Simulation summary

compound & symmetry & method & Bethe–Salpeter B 1s photoabsorption cross section at the lowest-energy peak [Mb] \\
\hline
tetragonal pentaborane(9) (B$_{5}$H$_{9}$) & No. 107 & the Bethe-Salpeter equation for an X-ray absorption spectrum (on r2SCAN's bands) & 4.548 \\